[r2SCAN+rVV10] hexagonal Sb2Te: combined compliance S11 + S12 (0 K) = 13.7 1/TPa, elastic compliance S13 at 0 K = -10.0 1/TPa, elastic compliance S33 at 0 K = 44.9 1/TPa
[r²SCAN] 4H-ZnS (P63mc): combined compliance S11 + S12 (0 K) = 6.28 1/TPa, elastic compliance S13 at 0 K = -1.88 1/TPa, elastic compliance S33 at 0 K = 7.95 1/TPa
[r²SCAN] RuB2 (ruthenium diboride) (No. 59): elastic compliance S11 at 0 K = 2.62 1/TPa, elastic compliance S22 at 0 K = 2.26 1/TPa, elastic compliance S33 at 0 K = 1.54 1/TPa, elastic compliance S12 at 0 K = -0.83 1/TPa, elastic compliance S13 at 0 K = -0.31 1/TPa, elastic compliance S23 at 0 K = -0.31 1/TPa
[r²SCAN] Co2B (dicobalt boride) (No. 140): combined compliance S11 + S12 (0 K) = 2.32 1/TPa, elastic compliance S13 at 0 K = -1.24 1/TPa, elastic compliance S33 at 0 K = 4.04 1/TPa
[r²SCAN] Sr5V3O13 (No. 176): combined compliance S11 + S12 (0 K) = 8.55 1/TPa, elastic compliance S13 at 0 K = -2.98 1/TPa, elastic compliance S33 at 0 K = 8.89 1/TPa
[r²SCAN] Mg2B24C (No. 118): combined compliance S11 + S12 (0 K) = 1.76 1/TPa, elastic compliance S13 at 0 K = -0.19 1/TPa, elastic compliance S33 at 0 K = 2.06 1/TPa
[r²SCAN] LaMn4Al8 (No. 139): combined compliance S11 + S12 (0 K) = 4.52 1/TPa, elastic compliance S13 at 0 K = -0.84 1/TPa, elastic compliance S33 at 0 K = 6.56 1/TPa